| formula | symmetry | functional | result |
|---|---|---|---|
| MgZnO2 | P4/mmm | PBEsol+D3(BJ) | volume of the conventional unit cell 37.40 Å³; number of formula units Z 1 |
| 1T-niobium disulfide | - | r2SCAN+D3(BJ) | volume of the conventional unit cell (3 atoms) 57.84 Å³ |
| Ti3Ta3C2N4 | P3m1 | r2SCAN+SOC | volume of the conventional unit cell 123.3 Å³; number of atoms in the cell 12 |
| Sr2BiNbO6 | Pmm2 | GGA-PBEsol | volume of the conventional unit cell (10 atoms) 166.5 Å³ |
| HfAuSiP | P4/nmm | PET-OMAD-S (machine-learned potential) | volume of the conventional unit cell 131.2 Å³; number of formula units Z 2; volume per atom 16.40 Å³ |
| Rb2NiS2 | Immm | GGA-PBEsol | volume of the conventional unit cell 239.9 Å³; number of formula units Z 2 |
| LiGaS2 (lithium thiogallate) | P-4m2 | PBEsol+D3(BJ) | volume of the conventional unit cell 76.76 Å³; number of atoms in the cell 4 |
| NbPd2Pt2 | C2/m | r²SCAN | volume of the conventional unit cell 154.2 Å³; number of atoms in the cell 10; volume per atom 15.42 Å³ |